Simulation summary

MgPbP2 [I-42d] by vdW-DF-cx → volume of the unit cell 433.1 Å³, number of atoms in the cell 16
InAlGa3BP6 [Cm] by MACE-MPA-0 (machine-learned potential) → volume of the unit cell 486.0 Å³, number of formula units Z 2
BaGeP2S6 [P21] by r2SCAN+rVV10 → volume of the unit cell 485.4 Å³, number of atoms in the cell 20, volume per atom 24.27 Å³
Pt2SbN3 [P21] by PBEsol → volume of the unit cell 174.2 Å³, number of formula units Z 2
ZrTiNiSi3 [Amm2] by PBE → volume of the unit cell (12 atoms) 183.1 Å³, volume per atom 15.26 Å³
dolomite calcium magnesium carbonate by MACE-MPA-0 (a learned potential that was trained on PBE), at its own relaxed structure and not DFT's → volume of the unit cell (hexagonal axes, Z = 3) 330.9 Å³
MgSiS3 [R-3] by HSE06+D3 → volume of the unit cell (hexagonal axes) 520.4 Å³, number of atoms in the cell 30
ScBi3As4 [R-3m] by r2SCAN+rVV10 → volume of the unit cell (hexagonal axes, Z = 3) 601.9 Å³